DFT results

NbPt2 [I4/mmm, no. 139] was studied in DFT (r2SCAN), where its shear modulus of elasticity equals 79.2 GPa, its elastic modulus equals 215 GPa, its ν equals 0.36, its ρ equals 16.5 g/cc, its bulk modulus equals 254 GPa and its universal anisotropy index A^U equals 3.1.